1. Mo2MnIr9 (P63/mmc): r2SCAN+rVV10 theoretical Eg 0.00 eV
2. BaSeF (No. 12): HSE06 theoretical Eg 2.94 eV